When monoclinic C8H7ClN2 (C2/c) is calculated with r2SCAN+rVV10, the E_above_hull is 330 meV/atom, the cohesive energy Ec is 4.93 eV atom⁻¹ and the crystallographic density Dx is 1.45 g/cm3. We ran DFT (r2SCAN) on tetragonal intermetallic IrZn3 (I4/mmm) (remark: metallic, and in good metals electrons carry most of the heat) and found that its B/G ratio is 2.99, its longitudinal elastic wave velocity (vl) is 4.52 km s⁻¹, its transverse speed of sound is 2.18 km s⁻¹, its average sound velocity is 2.45 km s⁻¹, its Debye temperature is 305 K and its κ_min is 0.87 W/(m·K). We ran r2SCAN+U on triclinic potassium neptunium fluoride (K5Np2F12) (P-1) and found that its Np spin moment magnitude (with SOC) is 2.86 μ_B and its total spin magnetization with SOC is 6.74 μB per formula unit. We ran DFT (r2SCAN) on orthorhombic intermetallic BaRhAl (Pnma) and found that its shear modulus G is 16.5 GPa, its elastic modulus is 42.1 GPa, its transverse contraction ratio is 0.27, its crystallographic density Dx is 5.73 g/cm3, its bulk modulus is 30.0 GPa and its AU is 0.97. When hexagonal intermetallic LaCu4Al6 (P-6m2) is calculated with DFT (r2SCAN), the volume per atom is 15.8 A^3/atom. We ran DFT (r2SCAN) on orthorhombic intermetallic Nb6PdSn (Cmmm) and found that its bulk modulus B is 179 GPa. We ran DFT (r2SCAN) on tetragonal intermetallic Ca3Ag4In (P4/mmm) and found that its spectral width of the hyperbolic regime is 0.00 eV and its ⟨ε2^inter⟩ (800–2500 nm) is 38. We ran DFT (r2SCAN) on Nb2NiSi2 (Immm) and found that its volume per atom is 14.1 A^3/atom. We ran r2SCAN with HSE06 band edges on a vacancy on the Mg sublattice in rhombohedral MgCN2 (R-3m) (at the chemical potential limit most favorable to the defect) (remark: further charges may be stable) and found that its E_form at the VBM (q = -1) is 6.69 eV and its E_form at the VBM (q = -2) is 8.37 eV. We ran r2SCAN+rVV10 on Ca2Zr2BiSb (P4mm) and found that its abs(CQ) for Bi is 48.9 MHz, its highest Bi NQR frequency is 8.14 MHz, its zz component of the Sb electric-field-gradient tensor in its principal axis system is 0.62 ×10²¹ V/m², its asymmetry parameter of the electric field gradient at Sb is 0.00, its abs(CQ) for Sb is 8.11 MHz and its highest Sb NQR frequency is 2.43 MHz. When tetragonal intermetallic Ti4MoCo3 (P4/mmm) is calculated with DFT (r2SCAN), the volume magnetization μ0M is 0.22 T and the spin polarization ratio at the Fermi level is 28 %. When tetragonal lanthanum tin antimonide (LaSn2Sb) (P4/mmm) is calculated with r2SCAN+rVV10, the formation energy from the elements is -0.64 eV atom⁻¹. When orthorhombic ordered In0.2Ga0.2Al0.6As (Imm2) is calculated with DFT (r2SCAN), the effective mass of electrons is 0.11 m0. When orthorhombic intermetallic W2Co3Al (Cmmm) (biaxial ε∥ = -2.4%, (001) plane) is calculated with DFT (PBEsol), the calculated E_gap is 0.00 eV. We ran r2SCAN with HSE06 band edges on a vacancy on the Sn sublattice in monoclinic hafnium tin oxide (Hf3SnO8) (P2) and found that its N_unpaired (q = -3) is 1 and its N_unpaired (q = -4) is 0.00. When monoclinic strontium lanthanum tungsten oxide (SrLa2WO7) (P2_1/c) is calculated with r2SCAN + spin-orbit coupling, the valence-band spin splitting is 0.00 meV, the k-linear spin-splitting coefficient of the valence band is 0.00 eV Å, the conduction band spin-splitting energy is 0.00 meV and the k-linear conduction-band spin-splitting coefficient is 0.00 eV Å.